Simulation summary

r2SCAN+D3(BJ)-ATM gives Al1 In1 S6 Zn3 (space group R3m) a unit-cell volume (hexagonal axes, Z = 3) of 664.2 Å³.
HSE06 gives As2 Ni10 Pb1 Si1 (space group I4/mmm) a unit-cell volume (28 atoms) of 345.2 Å³ and a volume per atom of 12.33 Å³.
r2SCAN+rVV10 gives Ga2 Na2 S1 Te3 (space group C2) a unit-cell volume (16 atoms) of 476.5 Å³ and a volume per atom of 29.78 Å³.
r2SCAN+D4 gives C10H6F2N4 (space group P-1) a unit-cell volume of 446.0 Å³, a number of formula units Z of 2 and a volume per atom of 10.14 Å³.
PBEsol gives Al1 As2 Ga2 N1 (space group P3m1) a unit-cell volume of 224.7 Å³ and a number of atoms in the cell of 12.
r2SCAN predicts that Sc4Pd2CuGa (space group R-3m) has a unit-cell volume (hexagonal axes, Z = 3) of 430.1 Å³.
rVV10 gives Hf1 Se1 Te1 (space group P-3m1) a unit-cell volume of 170.2 Å³ and a number of atoms in the cell of 6.
PET-OMat-S (machine-learned potential) gives ThCr2Si2-type ScCo2Si2 a unit-cell volume of 136.6 Å³ and a number of atoms in the cell of 10.
rVV10 predicts that C6H4F4Br2N2 (space group P-1) has a unit-cell volume of 236.9 Å³, a number of formula units Z of 1 and a volume per atom of 13.16 Å³.
r2SCAN predicts that Ba2 Eu1 Mo1 O6 (space group Fm-3m) has a unit-cell volume (Z = 4) of 617.6 Å³.
PBE gives Al1 In1 Mg1 S4 (space group Imma) a unit-cell volume (28 atoms) of 590.5 Å³.
MACE-MPA-0 (machine-learned potential) gives T1-phase sodium niobate a unit-cell volume of 494.7 Å³ and a number of atoms in the cell of 40.
PBE predicts that Al1 As8 In7 (space group Pmm2) has a unit-cell volume of 467.7 Å³ and a number of atoms in the cell of 16.
r2SCAN+rVV10 gives cuprous aluminum tetrachloride (space group Pmn2_1) a unit-cell volume of 278.5 Å³ and a number of atoms in the cell of 12.
PBEsol predicts that Ag1 Co2 Li1 O4 (space group C2/m) has a unit-cell volume of 149.5 Å³ and a number of formula units Z of 2.
r2SCAN predicts that Al3 Ga1 Ir2 Sc2 (space group Cm) has a unit-cell volume (16 atoms) of 273.6 Å³ and a volume per atom of 17.10 Å³.
PBE gives Sc2GaN3 (space group Immm) a unit-cell volume (12 atoms) of 132.3 Å³.
r2SCAN gives Al4 Hf4 Ir4 Mn2 Ni1 Pt1 (space group I-42m) a unit-cell volume (32 atoms) of 480.3 Å³.
PBEsol predicts that 4H-copper has a unit-cell volume of 45.29 Å³ and a number of atoms in the cell of 4.
r2SCAN+rVV10 gives palladium(II) selenide (space group R-3m) a unit-cell volume (hexagonal axes, Z = 6) of 232.0 Å³.
PBEsol predicts that Ac1 Ba2 Br2 La1 O4 (space group Amm2) has a unit-cell volume (20 atoms) of 477.1 Å³.
r2SCAN+D3(BJ)-ATM gives scandium tantalate (space group I-4m2) a unit-cell volume of 157.0 Å³ and a number of atoms in the cell of 12.
r2SCAN predicts that Ga2 O5 Zr1 (space group P2_1/c) has a unit-cell volume of 334.4 Å³, a number of atoms in the cell of 32 and a volume per atom of 10.45 Å³.
PBE+U gives Gd2Ti6Fe8Ge3 (space group R-3m) a unit-cell volume (hexagonal axes) of 869.2 Å³, a number of formula units Z of 3 and a volume per atom of 15.25 Å³.
HSE06+D3 gives Ca1 In2 Se4 (space group I-4) a unit-cell volume (14 atoms) of 378.4 Å³.
r2SCAN+rVV10 predicts that Ce1 La1 Se4 Tl2 (space group P2/m) has a unit-cell volume of 250.8 Å³ and a number of formula units Z of 1.
PBEsol gives Al1 Fe3 Ga1 Re3 (space group Fmmm) a unit-cell volume of 835.7 Å³ and a number of atoms in the cell of 64.
PBEsol predicts that Hf2ZrW3N6 (space group P3) has a unit-cell volume (Z = 1) of 137.1 Å³ and a volume per atom of 11.42 Å³.
rigid-ion Morse (force field) predicts that lithium scandate (space group R-3m) has a unit-cell volume (hexagonal axes, Z = 3) of 122.3 Å³ and a volume per atom of 10.19 Å³.
PBEsol gives TaFeNi2 (space group I4/mmm) a unit-cell volume of 96.00 Å³ and a number of atoms in the cell of 8.
r2SCAN+rVV10 gives Fe2 K1 S2 (space group I4/mmm) a unit-cell volume (10 atoms) of 165.7 Å³.
PBEsol predicts that Ba2 O1 S3 Ti1 (space group Immm) has a unit-cell volume of 305.0 Å³ and a number of formula units Z of 2.